Ru5Si3 (space group Cm) was studied in r2SCAN, where its volume magnetization μ_0M equals 0.020 T and its spin polarization at the Fermi level equals -6 %.
Ce2HTe2F (space group P-6m2, No. 187) was studied in r2SCAN, where its volume magnetization μ_0M equals 0.17 T.